Simulation summary

crystal; symmetry; system; method; remark; result
LaRuPdGe2; I-4m2; -; r2SCAN; -; "volume-normalised absorption cross-section of a small spherical particle in water over 400–700 nm 17 μm²/μm³; volume-normalised absorption cross-section of a small spherical particle in water over 700–1350 nm 6.5 μm²/μm³"
Mg30CdZnO32; P4/mmm; at 600 K; r2SCAN; -; "third-order force as a percentage of the second-order force for classical thermal displacements 18; 4ph percentage of the scattering rate of heat-carrying modes 8"
MgPt6Zn8; R-3; -; r2SCAN; -; "bare intraband plasma frequency ħω_p 5.73 eV; minimum unscreened plasma energy over polarizations 5.59 eV; energy of the lowest plasmon mode 12.89 eV; −ε′/ε″ (633 nm) 0.85; solar absorptance at zero transmittance 29 %; visible transmittance T_vis at a film thickness of 10 nm 33 %"
Y3Ir2In; P4/mmm; -; r2SCAN; -; "ε1 at 633 nm -3.1; imaginary part of the dielectric function at 633 nm 14"
chromium phosphide; Pnma; -; r2SCAN; -; mean Cr spin magnetic moment including the spin polarization it induces 2.32 μ_B
Sr2PuNbO6; C2/m; -; r2SCAN; -; net magnetization 0.50 μ_B/atom
Ba2Sn2As2P; C2/m; -; r2SCAN+rVV10; -; "bare intraband plasma frequency ħω_p 2.06 eV; minimum unscreened plasma energy over polarizations 1.07 eV; energy of the lowest plasmon mode 11.49 eV; solar absorptance at zero transmittance 61 %; visible transmittance T_vis at a film thickness of 10 nm 33 %; energy width ΔE of the hyperbolic window 0.22 eV"
aluminum thiophosphate; I-4; -; r2SCAN; -; valence-band separation Ev1 − Ev2 0.34 eV
vanadium pentoxide; P21/c; -; HSE06; -; calculated monolayer bandgap Eg 4.00 eV
KGeVSe3; P21/m; -; r2SCAN+rVV10; -; "mean-field ordering temperature 855 K; Weiss constant θ 855 K; magnon bandwidth 389 meV"
Zr2Zn3Al; Fmmm; -; r2SCAN; -; "interband ε2 at 0.5 eV 32; interband ε2 at 0.75 eV 24; interband ε2 at 1 eV 26; interband ε2 at 1.25 eV 22; interband ε2 at 1.5 eV 19; interband ε2 at 2 eV 17"
amorphous Ta0.72Ba0.28Ox; -; -; r2SCAN+rVV10; a learned potential made the glass; "Cahill–Pohl κ_min at 300 K 0.65 W m⁻¹ K⁻¹; Cahill–Pohl κ_min in the high-temperature limit 0.69 W m⁻¹ K⁻¹; vL 3.74 km/s; transverse acoustic velocity 1.92 km/s"